* CoPtRu2Si8 (R3m): vdW-DF-C09 conventional cell volume (hexagonal axes, 36 atoms) 532.2 Å³, volume per atom 14.78 Å³
* NbTcZr (I4mm): r²SCAN conventional cell volume (Z = 2) 107.5 Å³
* AlTa (P3m1): r²SCAN conventional cell volume (6 atoms) 103.4 Å³, volume per atom 17.24 Å³
* BC3Ta4 (Cmcm): r²SCAN conventional cell volume (32 atoms) 357.8 Å³
* N6Nb3Ta2Ti (P3m1): r²SCAN conventional cell volume 127.8 Å³, number of formula units Z 1
* Br3GaK (P21/m): r2SCAN+rVV10 conventional cell volume (20 atoms) 727.8 Å³
* GeHgSb2 (I-42d): r²SCAN conventional cell volume 504.4 Å³, number of formula units Z 4, volume per atom 31.52 Å³
* F4OSiTl2 (P4/mbm): r²SCAN conventional cell volume (16 atoms) 252.8 Å³
* Ti2VIn (Cmcm): r²SCAN conventional cell volume (Z = 4) 281.8 Å³
* C5Ge3 (P1): HISS+SOC conventional cell volume (Z = 1) 91.00 Å³
* C3Nb4P3V2 (C2/c): r²SCAN conventional cell volume 615.4 Å³, number of atoms in the cell 48
* Cl4Te (C2/c): revPBE+D3 conventional cell volume (Z = 16) 2366 Å³